Calculated properties

Formula  Space group  Functional  Result
W6Mo3Cr3C7N5  P1  PET-OMat-S (machine-learned potential)  cell volume V 237.5 Å³; number of atoms in the cell 24
K2PdC2  P-3m1  PBE  cell volume V (5 atoms) 122.1 Å³
Pd3As2  Ibam  r2SCAN  cell volume V (Z = 4) 334.0 Å³
La2ZrRuAs2O2  P-4m2  PBEsol  cell volume V 151.0 Å³; number of atoms in the cell 8; volume per atom 18.87 Å³
InSb3S6  Cmc2_1  r2SCAN+rVV10  cell volume V (Z = 4) 1044 Å³; volume per atom 26.11 Å³
KRhGeO4  Imma  r2SCAN  cell volume V 344.4 Å³; number of formula units Z 4; volume per atom 12.30 Å³
TaRu3Al2  P4/mmm  PBEsol  cell volume V (Z = 1) 84.15 Å³
LiGaSi2O6  C2/c  MACE-MPA-0 (machine-learned potential)  cell volume V (40 atoms) 424.2 Å³
Tm2TeS2  Immm  r2SCAN+rVV10  cell volume V (10 atoms) 282.9 Å³
MgHf3N  Pm-3m  LDA  cell volume V (5 atoms) 84.08 Å³
TaIrPtZn  I-4m2  PBEsol  cell volume V (Z = 2) 118.2 Å³
Pd5PbBi  P4/mmm  MACE-MPA-0 (machine-learned potential)  cell volume V (7 atoms) 133.7 Å³; volume per atom 19.09 Å³
AuIn  P4/nmm  optB88-vdW  cell volume V 95.63 Å³; number of formula units Z 2
Mg2PbZrO6  Fm-3m  PBEsol  cell volume V (Z = 4) 557.2 Å³; volume per atom 13.93 Å³
Ni2S  C2/c  r2SCAN  cell volume V 154.8 Å³; number of atoms in the cell 12; volume per atom 12.90 Å³
Zr4CN  Imma  r2SCAN  cell volume V (24 atoms) 404.2 Å³; volume per atom 16.84 Å³
InAlSiO4  R3c  r2SCAN  cell volume V (hexagonal axes, Z = 18) 2089 Å³
Ba4PtLi  C2/m  r2SCAN  cell volume V (12 atoms) 623.6 Å³
TiPdGe  P-62m  HSE06  cell volume V (9 atoms) 138.8 Å³
TlNiO3 (thallium nickelate)  P2_1/c  r2SCAN+U  cell volume V (Z = 4) 214.6 Å³; volume per atom 10.73 Å³
Ga2Te3 (digallium tritelluride)  Cc  r2SCAN  cell volume V (20 atoms) 645.8 Å³
Y3Ru2Ni  P4/mmm  r2SCAN  cell volume V (Z = 1) 116.4 Å³
ZnInSn  F-43m  r2SCAN+rVV10  cell volume V 284.2 Å³; number of atoms in the cell 12; volume per atom 23.69 Å³
Mg2GaSbN4  Pmc2_1  HSE06  cell volume V (16 atoms) 206.2 Å³